Computed values

With r2SCAN + SOC, we obtain for electrons in the conduction band of Rb₂PdI₂Br₄ in I4/mmm (remark: The undoped crystal's own electrons and holes change the coefficient by 10 μV/K or more up to 10¹⁹ per cm³ at 600 K and up to 10¹⁹ at 900 K, and the second set's often at heavier doping and lower temperature too. Those values hang on the gap, and on giving electrons and holes the same relaxation time. r2SCAN usually makes a gap too narrow. HSE06 gives these bands a gap of 0.85 eV) a Seebeck coefficient at 600 K (doping 1e+18 per cm³) of -314 μV/K, a Seebeck coefficient at 600 K (doping 1e+19 per cm³) of -300 μV/K, a Seebeck coefficient at 600 K (doping 1e+20 per cm³) of -155 μV/K and a Seebeck coefficient at 600 K (doping 1e+21 per cm³) of -40 μV/K.